SiCl4 (No. 217), at 0.5 GPa / rev-vdW-DF2 / strong-absorption onset (α = 10 μm⁻¹): 5.997 eV / optical reflectance for 589 nm light: 7.465 % / refractive index at 589 nm: 1.752 / k (589 nm): 0.000 / refractive index at 193 nm: 2.296 / k (193 nm): 0.216
BaSiO3 (No. 19), +2.4% equibiaxial strain in (001) / GGA-PBEsol / strong-absorption onset (α = 10 μm⁻¹): 5.858 eV / optical reflectance for 589 nm light: 8.315 % / refractive index at 589 nm: 1.810 / k (589 nm): 0.000 / refractive index at 193 nm: 2.361 / k (193 nm): 0.413; vs measured: unstrained BaSiO3 (P212121): refractive index 1.67
SrCaAs4O8 (Cm) / rev-vdW-DF2 / strong-absorption onset (α = 10 μm⁻¹): 3.577 eV / optical reflectance for 589 nm light: 14.24 % / refractive index at 589 nm: 2.212 / k (589 nm): 0.000 / refractive index at 193 nm: 2.021 / k (193 nm): 1.135
InGa4AlP6 (Pmm2) / GGA-PBEsol / strong-absorption onset (α = 10 μm⁻¹): 2.432 eV / optical reflectance for 589 nm light: 35.71 % / refractive index at 589 nm: 3.961 / k (589 nm): 0.180 / refractive index at 193 nm: 1.203 / k (193 nm): 2.834
Ag3TiF7 (No. 160) / r²SCANh / strong-absorption onset (α = 10 μm⁻¹): 3.657 eV / optical reflectance for 589 nm light: 9.000 % / refractive index at 589 nm: 1.857 / k (589 nm): 0.000 / refractive index at 193 nm: 1.755 / k (193 nm): 0.391
α-PbO2-type SnO2 (No. 60), +1.2% uniaxial strain parallel to [001] / GGA-PBEsol / strong-absorption onset (α = 10 μm⁻¹): 3.357 eV / optical reflectance for 589 nm light: 15.54 % / refractive index at 589 nm: 2.284 / k (589 nm): 0.178 / refractive index at 193 nm: 2.260 / k (193 nm): 0.758; vs measured: unstrained SnO2 (P42/mnm): refractive index 2.09 (at 589 nm)
BaZn2As2 (No. 164), -2% equibiaxial strain in (0001) / GGA-PBEsol / strong-absorption onset (α = 10 μm⁻¹): 1.237 eV / optical reflectance for 589 nm light: 40.34 % / refractive index at 589 nm: 3.810 / k (589 nm): 1.551 / refractive index at 193 nm: 0.985 / k (193 nm): 2.228
CsSrBi (No. 129), at 2 GPa / HLE16 / strong-absorption onset (α = 10 μm⁻¹): 2.473 eV / optical reflectance for 589 nm light: 25.06 % / refractive index at 589 nm: 3.005 / k (589 nm): 0.006 / refractive index at 193 nm: 0.913 / k (193 nm): 1.184
Mg2HgCdTe4 (No. 156), fixed Mg2HgZnTe4 cell / GGA-PBEsol / strong-absorption onset (α = 10 μm⁻¹): 2.332 eV / optical reflectance for 589 nm light: 28.19 % / refractive index at 589 nm: 3.233 / k (589 nm): 0.301 / refractive index at 193 nm: 1.351 / k (193 nm): 2.268
In2SeS (No. 10), 1/1 SL / r²SCAN+D4 / strong-absorption onset (α = 10 μm⁻¹): 2.107 eV / optical reflectance for 589 nm light: 35.28 % / refractive index at 589 nm: 3.867 / k (589 nm): 0.464 / refractive index at 193 nm: 1.727 / k (193 nm): 2.003
InSe (No. 58) / GGA-PBEsol (remark: doubtful: it relaxed to a cell whose proportions differ from the given one's by over 8%) / strong-absorption onset (α = 10 μm⁻¹): 1.413 eV / optical reflectance for 589 nm light: 45.53 % / refractive index at 589 nm: 4.595 / k (589 nm): 1.561 / refractive index at 193 nm: 1.435 / k (193 nm): 2.253